Calculated properties

| Formula | Symmetry | System | Method | Remark | Result |
|---|---|---|---|---|---|
| HfTiRh6 | P4/mmm | +2.4% biaxial strain in the (001) plane, other dimensions held | PBEsol | - | density of states within about 0.2 eV of the Fermi level 0.989 states/eV per atom; energy relative to the unstrained cell 27.12 meV/atom; mean in-plane stress, positive in tension 11.86 GPa |
| NiCu2Zn | P4/mmm | - | vdW-DF-C09 | - | density of states within about 0.2 eV of the Fermi level 0.276 states/eV per atom |
| Ca2NiPtGa | Imm2 | under an applied pressure of 1.5 GPa | HSE06 | - | density of states within about 0.2 eV of the Fermi level 0.357 states/eV per atom |
| MgAgSn | I4/mmm | (110) surface, 9.0 Å film | r2SCAN | - | density of states within about 0.2 eV of the Fermi level 0.265 states/eV per atom |
| Ta4W | - | film, in (100) orientation,, ~7 Å slab cut parallel to {210} of the cubic parent structure, with V occupying the outermost Ta sites | PBEsol | - | density of states within about 0.2 eV of the Fermi level 1.176 states/eV per atom |
| YNiSiN | P4/nmm | in the LaNiSiN lattice | PBEsol | - | density of states within about 0.2 eV of the Fermi level 0.432 states/eV per atom |
| CoNi2(001) surface | Immm | 3.7 Å thick film | HSE06 | doubtful: the cells may be in different spin or electronic states, so their differences needn't come from the stated change | density of states within about 0.2 eV of the Fermi level 0.305 states/eV per atom; spin polarisation near the Fermi level -25.19 %; largest spin moment on one atom 2.151 μB |
| Sc2NbGaC | P4/mmm | - | PBEsol | - | density of states within about 0.2 eV of the Fermi level 0.585 states/eV per atom; shear modulus (Hill average) 91.99 GPa; Young's modulus (Hill average) 224.7 GPa; elastic constant C11 268.1 GPa; elastic constant C12 39.01 GPa; elastic constant C13 64.21 GPa |
| Cu5Sn2 | P4/mmm | in the Pt5Sn2 lattice | OFR2 | - | density of states within about 0.2 eV of the Fermi level 0.351 states/eV per atom |
| Mg2Fe3In | R-3m | - | PBEsol+SOC | - | density of states within about 0.2 eV of the Fermi level 0.890 states/eV per atom; largest spin moment on one atom 2.262 μB; largest orbital moment on one atom, in size 0.051 μB |
| Pt3NiGe4 | Pm | - | HSE06 | - | density of states within about 0.2 eV of the Fermi level 0.243 states/eV per atom |
| Nb3Au2 | I4/mmm | +2.4% (001) biaxial strain | r²SCAN+rVV10 | - | density of states within about 0.2 eV of the Fermi level 0.631 states/eV per atom |
| Ir6Al2B | - | film, in (111) orientation,, slab thickness of about 9 Å, surface indexed in the ordered cell | HSE06 | - | density of states within about 0.2 eV of the Fermi level 0.565 states/eV per atom |
| Mg2Pt2ZnIn | P-4m2 | under an applied pressure of 8 GPa | r2SCAN | - | density of states within about 0.2 eV of the Fermi level 0.384 states/eV per atom |
| WMo | Fd-3m | - | PBEsol | doubtful | density of states within about 0.2 eV of the Fermi level 0.540 states/eV per atom; mean Fermi velocity 4.886 10⁵ m/s |
| VSnS4(001) surface | P2_1/c | 9.3 Å thick film | HSE06 | - | density of states within about 0.2 eV of the Fermi level 0.115 states/eV per atom; spin polarisation near the Fermi level 15.79 %; largest spin moment on one atom 1.804 μB |